First-principles data

Compound, Symmetry, Case, experiment, Functional, Remark, Result
Ag2Au7Ga2, Immm, -, -, r²SCAN, -, distance to the convex hull 21 meV atom⁻¹; cohesive energy of the solid 3.32 eV atom⁻¹; DOS at EF 0.26 per eV per atom; bare linear specific-heat coefficient γb 6.6 mJ/(mol K²); theoretical density 14.8 g/cc; formation energy per atom including spin-orbit coupling -0.100 eV atom⁻¹
Mn6SbO12, R-3, -, -, r2SCAN+U, -, molar heat capacity at constant volume at 50 K 38 J/(mol K); molar heat capacity at constant volume at 100 K 131 J/(mol K); molar heat capacity at constant volume at 200 K 283 J/(mol K); molar heat capacity at constant volume at 298 K 363 J/(mol K); molar heat capacity at constant volume at 600 K 441 J/(mol K); molar heat capacity at constant volume at 1000 K 462 J/(mol K)
double perovskite Sr2InOsO6, -, -, -, "r2SCAN, quasi-harmonic to first order, at constant pressure, with the electrons' part, if any", -, heat capacity at constant pressure at 300 K (r2SCAN) 206 J/(mol K)
Li3HF2, C2/c, -, -, PET-OMAD-S (machine-learned potential), doubtful, αV/3 (300 K) 34.25 10⁻⁶/K; macroscopic Grüneisen parameter at 300 K 1.608; heat capacity at 300 K under constant pressure 111.06 J/(mol K); S(298.15 K) 87.12 J/(mol K)
Y5Cu2Au, I4/mcm, -, -, r²SCAN, -, distance to the convex hull 48 meV atom⁻¹; cohesive energy of the solid 4.32 eV atom⁻¹; DOS at EF 1.05 per eV per atom; bare linear specific-heat coefficient γb 19.76 mJ/(mol K²); theoretical density 6.47 g/cc; formation energy per atom including spin-orbit coupling -0.354 eV atom⁻¹
lithium titanyl arsenate (LiTiO(AsO4)), Pnma, -, -, r²SCAN, -, molar heat capacity at constant volume at 50 K 17.6 J/(mol K); molar heat capacity at constant volume at 100 K 56.8 J/(mol K); molar heat capacity at constant volume at 200 K 112.8 J/(mol K); molar heat capacity at constant volume at 298 K 144.0 J/(mol K); molar heat capacity at constant volume at 600 K 180.0 J/(mol K); molar heat capacity at constant volume at 1000 K 192.0 J/(mol K)
AlNbO4, I41md, -, -, r²SCAN, -, phonon entropy at 50 K 4.8 J/(mol K); phonon entropy at 100 K 17.4 J/(mol K); phonon entropy at 200 K 55.2 J/(mol K); phonon entropy at 298 K 92.4 J/(mol K); phonon entropy at 600 K 178.8 J/(mol K); phonon entropy at 1000 K 250.8 J/(mol K)
La2Mg4RhAu, Amm2, -, -, r²SCAN, -, distance to the convex hull 0.0 meV atom⁻¹; cohesive energy of the solid 3.47 eV atom⁻¹; DOS at EF 0.52 per eV per atom; bare linear specific-heat coefficient γb 9.76 mJ/(mol K²); theoretical density 5.84 g/cc; formation energy per atom including spin-orbit coupling -0.528 eV atom⁻¹
SrLaPdAg, Amm2, -, -, r²SCAN, -, distance to the convex hull 75 meV atom⁻¹; cohesive energy of the solid 3.67 eV atom⁻¹; DOS at EF 0.75 per eV per atom; bare linear specific-heat coefficient γb 7.08 mJ/(mol K²); theoretical density 6.51 g/cc
Er5Ir4Si10, P4/mbm, -, -, r²SCAN, 4f levels left out, distance to the convex hull 12 meV atom⁻¹; DOS at EF 0.35 per eV per atom; bare linear specific-heat coefficient γb 15.6 mJ/(mol K²); theoretical density 9.43 g/cc; formation energy per atom including spin-orbit coupling -0.949 eV atom⁻¹
MgGa6Al5Nb3O24, Cm, -, -, "r2SCAN, harmonic, at constant volume", -, lattice specific heat at 298 K in the harmonic approximation (r2SCAN) 686 J/(mol K)
tetragonal Mo5Si3, I4/mcm, -, density = 8.24 g/cm³ (tetragonal), r²SCAN, -, distance to the convex hull 0.0 meV atom⁻¹; cohesive energy of the solid 5.67 eV atom⁻¹; DOS at EF 0.50 per eV per atom; bare linear specific-heat coefficient γb 9.36 mJ/(mol K²); theoretical density 8.24 g/cc
LiYGa4, P-6m2, -, -, r²SCAN, -, distance to the convex hull 0.0 meV atom⁻¹; cohesive energy of the solid 3.41 eV atom⁻¹; DOS at EF 0.07 per eV per atom; bare linear specific-heat coefficient γb 0.96 mJ/(mol K²); theoretical density 5.63 g/cc
Zr4CuP, P4/mcc, -, -, r²SCAN, -, molar heat capacity at constant volume at 50 K 37.8 J/(mol K); molar heat capacity at constant volume at 100 K 94.2 J/(mol K); molar heat capacity at constant volume at 200 K 130.8 J/(mol K); molar heat capacity at constant volume at 298 K 140.4 J/(mol K); molar heat capacity at constant volume at 600 K 147.6 J/(mol K); molar heat capacity at constant volume at 1000 K 148.8 J/(mol K)
CaPdAu3, Cmcm, -, -, r²SCAN, -, distance to the convex hull 37 meV atom⁻¹; cohesive energy of the solid 3.81 eV atom⁻¹; DOS at EF 0.34 per eV per atom; bare linear specific-heat coefficient γb 4.05 mJ/(mol K²); theoretical density 12.16 g/cc; formation energy per atom including spin-orbit coupling -0.522 eV atom⁻¹
TiPtIn, P63/mmc, -, -, PBEsol+DMFT, -, γ 6.000 mJ/(mol K²)
La2ScPd4Al3, P-4m2, -, -, r²SCAN, -, distance to the convex hull 31 meV atom⁻¹; cohesive energy of the solid 4.77 eV atom⁻¹; DOS at EF 0.65 per eV per atom; bare linear specific-heat coefficient γb 15.4 mJ/(mol K²); theoretical density 6.73 g/cc
VCr, Pm-3m, -, -, PET-OMAD-S (machine-learned potential), -, αV/3 (300 K) 8.816 10⁻⁶/K; macroscopic Grüneisen parameter at 300 K 1.766; heat capacity at 300 K under constant pressure 45.56 J/(mol K); S(298.15 K) 49.42 J/(mol K)
Pd8SnTe2, C2/m, -, -, r²SCAN, -, distance to the convex hull 15 meV atom⁻¹; cohesive energy of the solid 4.05 eV atom⁻¹; DOS at EF 0.36 per eV per atom; bare linear specific-heat coefficient γb 9.2 mJ/(mol K²); theoretical density 10.78 g/cc; formation energy per atom including spin-orbit coupling -0.351 eV atom⁻¹
CaRuO4, Pbcn, -, -, r²SCAN, -, molar heat capacity at constant volume at 50 K 19.2 J/(mol K); molar heat capacity at constant volume at 100 K 50.4 J/(mol K); molar heat capacity at constant volume at 200 K 91.8 J/(mol K); molar heat capacity at constant volume at 298 K 114.0 J/(mol K); molar heat capacity at constant volume at 600 K 138.0 J/(mol K); molar heat capacity at constant volume at 1000 K 145.2 J/(mol K)
TiMoN, P4/mmm, -, -, PBEsol+DMFT, -, γ 6.897 mJ/(mol K²)
Hf4CuGa, P4/mcc, -, -, r²SCAN, -, distance to the convex hull 45 meV atom⁻¹; cohesive energy of the solid 5.63 eV atom⁻¹; DOS at EF 1.06 per eV per atom; bare linear specific-heat coefficient γb 14.94 mJ/(mol K²); theoretical density 12.3 g/cc; formation energy per atom including spin-orbit coupling -0.268 eV atom⁻¹
Ta3GeB, Cmcm, -, -, r²SCAN, -, distance to the convex hull 61 meV atom⁻¹; cohesive energy of the solid 7.34 eV atom⁻¹; DOS at EF 0.26 per eV per atom; bare linear specific-heat coefficient γb 3.00 mJ/(mol K²); theoretical density 13.88 g/cc; formation energy per atom including spin-orbit coupling -0.562 eV atom⁻¹
Rb2SiS3, C2/m, element: Si, -, "r2SCAN, harmonic, at constant volume", -, lattice specific heat at 298 K in the harmonic approximation (r2SCAN) 133.8 J/(mol K)